With PBEsol+SOC, we obtain for ilmenite-type MnNiO<sub>3</sub> a net moment of 1.00 μB per formula unit.
With r2SCAN+rVV10, we obtain for monoclinic CuGe<sub>3</sub>MgN<sub>5</sub> (P2<sub>1</sub>/c) a net moment of 0.00 μB per formula unit.
Calculations on tetragonal CuI (copper iodide) (P4<sub>2</sub>/m) with r2SCAN yield a net moment of 0.00 μB per formula unit.
Calculations on monoclinic CuSe<sub>2</sub>O<sub>5</sub> (copper diselenite) (C2/c) with LDA+U (remark: not the ground state) yield a net moment of 0.00 μB per formula unit.